crystal, symmetry, case, method, remark, result
Y2Sc3Ru2, "C2/m, No. 12", -, r²SCAN, -, electric field gradient V_zz at Y 4.93 ×10²¹ V/m²; quadrupole asymmetry parameter for yttrium 0.18; electric field gradient V_zz at Ru 5.50 ×10²¹ V/m²; quadrupole asymmetry parameter for ruthenium 0.18; Ru quadrupolar coupling constant C_Q (absolute value) 61.2 MHz; highest nuclear quadrupole resonance frequency of ruthenium 18.2 MHz
Na2ZnGeO4, "Pc, No. 7", -, r²SCAN, -, hole effective mass m_h* at 3° from [001] 5.4 m0; hole mass along the b-axis 6.5 m0; m_h at 3° to the (100) plane normal 22 m0
Bi2Se3, C2/m, "Se on Bi's site, site 4i at 0.23 0 0.7, in the growth that favours it most", r²SCAN+rVV10 with HSE06 band edges, -, defect formation energy with E_F halfway between the VBM and CBM 1.09 eV
Ca4Ag3In, Pmm2, -, r²SCAN, -, CIELAB lightness L* 86; redness (a*) -2; CIELAB yellow-blue coordinate b* 5; chroma in the CIE L*a*b* colour space 6
Y3Ge5 on InGaAs2(001), -, -, r²SCAN, -, interfacial energy γ -0.393 J/m²
CsNa2VO4, "I-42m, No. 121", -, r²SCAN, -, electric field gradient V_zz at O 1.49 ×10²¹ V/m²; quadrupole asymmetry parameter for oxygen 0.84; O quadrupolar coupling constant C_Q (absolute value) 0.923 MHz; highest nuclear quadrupole resonance frequency of oxygen 0.251 MHz
TaCuGa2, "I4/mmm, No. 139", -, r²SCAN, -, shear elastic modulus 64 GPa; elastic modulus 169 GPa
Sr(NO3)2, "Pa-3, No. 205", electrons, r²SCAN + SOC, "The electrons are so heavy that they may hop rather than move in bands, which the calculation assumes", thermoelectric power at 900 K and a carrier density of 1e+18 cm⁻³ -877 uV/K; thermoelectric power at 900 K and a carrier density of 1e+19 cm⁻³ -678 uV/K; thermoelectric power at 900 K and a carrier density of 1e+20 cm⁻³ -480 uV/K; thermoelectric power at 900 K and a carrier density of 1e+21 cm⁻³ -280 uV/K